DFT results

LaRu2Ge2B [No. 123]
functional: r2SCAN
ρλ figure of merit along the worst transport axis: 20.0 ×10⁻¹⁶ Ω m²

La4CoPd [No. 15]
functional: r2SCAN
ρλ figure of merit along the worst transport axis: 40.2 ×10⁻¹⁶ Ω m²
charge-current spin polarization Pj: -4 %

Ni2Pd13 [No. 2]
functional: r2SCAN
ρλ figure of merit along the worst transport axis: 11.8 ×10⁻¹⁶ Ω m²
charge-current spin polarization Pj: 46 %

ScVB4 [No. 191]
functional: r2SCAN
ρλ figure of merit along the worst transport axis: 32.6 ×10⁻¹⁶ Ω m²

4H-Ag
functional: r2SCAN
ρλ figure of merit along the worst transport axis: 10.1 ×10⁻¹⁶ Ω m²

Fe5Sn [No. 164]
functional: r2SCAN
ρλ figure of merit along the worst transport axis: 14.0 ×10⁻¹⁶ Ω m²
charge-current spin polarization Pj: 83 %

Sr2CaLaSe4 [No. 10]
functional: r2SCAN+rVV10
ρλ figure of merit along the worst transport axis: 38.1 ×10⁻¹⁶ Ω m²

BaMg5Pd2 [No. 71]
functional: r2SCAN
ρλ figure of merit along the worst transport axis: 16.8 ×10⁻¹⁶ Ω m²

La2Mg4NiCu [No. 38]
functional: r2SCAN
ρλ figure of merit along the worst transport axis: 37.4 ×10⁻¹⁶ Ω m²

SrRh [No. 63]
functional: r2SCAN
ρλ figure of merit along the worst transport axis: 41.0 ×10⁻¹⁶ Ω m²

Sr2Ni2In3 [No. 12]
functional: r2SCAN
ρλ figure of merit along the worst transport axis: 31.7 ×10⁻¹⁶ Ω m²

CaGe3 [No. 139]
functional: r2SCAN
ρλ figure of merit along the worst transport axis: 27.2 ×10⁻¹⁶ Ω m²